Simulation summary

With r²SCAN, we obtain for cubic Ag1 In7 in Fm-3m a mean Bader charge (Ag) of -0.21 e and a mean Bader charge (In) of 0.03 e.

With r²SCAN, we obtain for the (110) surface of MnFe2Co in Pmm2 (5.7 Å film) a work function of 4.0 eV.

With r²SCAN+rVV10, we obtain for hexagonal ordered Rb2.5Li0.5Sb in P63/mmc a hole mass (in the ab plane) of 2.6 m_e and a hole mass (along c) of 5.5 m_e.

Calculations on monoclinic C7H5NO3S in P21/c with r²SCAN+rVV10 yield a volume of 11 Å³/atom.

Calculations on tetragonal O6 Sb1 Sn1 V1 in P42nm with r²SCAN+U yield a mean electron mass of 0.36 m_e.

With r²SCAN+rVV10 and r²SCAN, we obtain for RbGeI3 in P212121 (remark: signs depend on the cell's orientation) a piezoelectric strain coefficient (d14) of 11.7 pC/N, a piezoelectric strain coefficient (d25) of 0.0 pC/N and a piezoelectric strain coefficient (d36) of -2.7 pC/N.

Calculations on monoclinic N6 Sc3 Ti1 Zr2 in C2/m with r²SCAN yield a nearest neighbours (Sc–N) of 2.20 Å, a nearest neighbours (Ti–N) of 2.20 Å and a nearest neighbours (Zr–N) of 2.21 Å.

Calculations on rhombohedral Ca1 F1 N1 Sr1 in R3m with HSE06 yield a calculated band gap of 2.7 eV.

Calculations on trigonal Al2 As2 Bi1 In1 in P3m1 (on the lattice of InAl2As2Sb) with PBEsol yield a lowest optical phonon at the zone centre (negative if imaginary) of 29.89 cm⁻¹.

With r²SCAN+rVV10, we obtain for tetragonal Bi2 Cu1 Sr1 in I4/mmm an energy of formation of -0.5 eV/atom.

Calculations on orthorhombic Ni11 O13 Zn2 in Immm with r²SCAN+U yield an elastic constant (C11) of 340 GPa, an elastic constant (C12) of 129 GPa, an elastic constant (C13) of 157 GPa, an elastic constant (C22) of 373 GPa, an elastic constant (C23) of 129 GPa and an elastic constant (C33) of 342 GPa.

Calculations on BaCu4Se3 in Cmcm (+3% biaxial strain in the (100) plane, other dimensions held) with r²SCAN yield a calculated band gap of 0.2 eV.

With r²SCAN, we obtain for the 121Sb Mössbauer spectrum of MgAgSb in F-43m an isomer shift against InSb (Sb) of 1.64 mm/s and a quadrupole coupling (Sb) of 0.00 mm/s.

Calculations on orthorhombic Ca1 Na8 Pd1 in Cmcm with r²SCAN, from the optical spectrum yield a plasma energy of the free electrons of 4.45 eV.

With r²SCAN, we obtain for tetragonal Cu1 Fe1 Rh4 in P4/mmm a nearest neighbours (Fe–Rh) of 2.60 Å and a nearest neighbours (Rh–Cu) of 2.61 Å.

Calculations on an orthorhombic Al1 Mo1 O7 V1(1 0 0) slab in Pnma (O termination above MoO2, from the bulk band edges) with r²SCAN yield a surface ionization energy of 9.0 eV.

With r²SCAN, we obtain for W2Mo5Cr in P2/m a volume of 15 Å³/atom.

Calculations on pyrargyrite (Ag3SbS3) with r²SCAN+rVV10 yield an electrons per atom (filled shells, Ag 4d) of 9.8, a band centre from the valence band top (filled shells, Ag 4d) of -4.10 eV, an electrons per atom (filled shells, Sb 5s) of 1.8, a band centre from the valence band top (filled shells, Sb 5s) of -9.24 eV, an electrons per atom (filled shells, Sb 5p) of 2.6 and an electrons per atom (filled shells, S 3p) of 4.8.

Calculations on Mo2RhPt6 in C2/m with r²SCAN yield a resistivity times mean free path along worst axis of 18.8 ×10⁻¹⁶ Ω m².

With r²SCAN+rVV10 with HSE06 band edges, we obtain for the point defect V(Te) in monoclinic Ag2 Hg1 Se1 Si1 Te3 in Cm (site 2a at 0.32 0 0.79, in the growth that favours it most) (remark: further charges may be stable) a formation energy with Fermi level at valence band top (charge +2) of 1.48 eV, a formation energy with Fermi level at valence band top (charge +1) of 1.84 eV and a formation energy with Fermi level at valence band top (charge 0) of 1.95 eV.

With r²SCAN+rVV10, we obtain for LaYTe6 in Amm2 a states at Fermi level with spin-orbit coupling of 0.21 per eV per atom.

Calculations on Cu(110) covered by Hf3Ge2(110), fit 3 with r²SCAN+rVV10 yield a work of separation of 3.70 J/m², a shortest distance across of 2.40 Å and a contact potential of -0.142 eV.

Calculations on rhombohedral Al5 As2 P2 Sb1 in R3m with r²SCAN yield a lowest optical phonon at the zone centre (negative if imaginary) of 49.68 cm⁻¹, a mean lattice thermal conductivity at 300 K of 35.99 W/(m K), a lattice thermal conductivity across the c axis at 300 K of 44.55 W/(m K) and a mean lattice thermal conductivity at 300 K with a single isotope of each element of 36.33 W/(m K).

With r²SCAN, we obtain for triclinic Al1 Cr1 Ga14 O24 in P1 a density of 5.73 g/cm³, an energy above competing phases of 2 meV/atom and a cohesive energy of 5.06 eV/atom.

Calculations on D022 NbAl3 in I4/mmm with r²SCAN yield a vibrational free energy (50 K) of 49 meV/atom, a vibrational free energy (100 K) of 48 meV/atom, a vibrational free energy (200 K) of 39 meV/atom, a vibrational free energy (298 K) of 21 meV/atom, a vibrational free energy (600 K) of -75 meV/atom and a vibrational free energy (1000 K) of -260 meV/atom.

Calculations on tetragonal Rh2 Sc1 Zn1 in P4/mmm with r²SCAN yield a wavelength (dip in reflectance) of 610 nm and a reflectance (dip in reflectance) of 47 %.

Calculations on La8Sn3Te4S in R-3m with r²SCAN+rVV10 yield a states at the Fermi level of 0.34 per eV per atom.

Calculations on cubic B1 Be7 in Fm-3m with PBEsol yield a density of 2.02 g/cm³, an energy above competing phases of 236 meV/atom and a states at Fermi level of 0.25 per eV per atom.

Calculations on tetragonal Al2 Y2 Zn1 in P4/mbm with r²SCAN yield a unscreened plasma energy of free electrons of 2.72 eV, a least unscreened plasma energy over polarisations of 2.54 eV, a lowest plasmon of 13.24 eV, a plasmonic quality −ε1/ε2 at 633 nm of 0.02, a sunlight absorbed by an opaque piece of 43 % and a daylight through a 10 nm film of 23 %.

Calculations on monoclinic Ca1 Ce2 Cs2 Se6 in C2/m with r²SCAN+rVV10 yield a bulk modulus of 28 GPa.

With r²SCAN, we obtain for Sc3Co2Ge3 in Cmcm an energy of formation of -0.7 eV/atom.

With r²SCAN, we obtain for TiV2W in Fm-3m an energy of formation of 0.0 eV/atom.